Computed values

Calculations on CuIn4Sb4S [R3m] with AM05 yield a density of states within about 0.2 eV of the Fermi level of 0.505 states/eV per atom. Calculations on LaNiO2 [P4/mmm] ((100) in-plane biaxial strain of -1%) with MN15-L yield a density of states within about 0.2 eV of the Fermi level of 0.155 states/eV per atom, a mean Fermi velocity of 5.122 10⁵ m/s, a spin polarisation near the Fermi level of -33.90 % and a largest spin moment on one atom of 1.089 μB.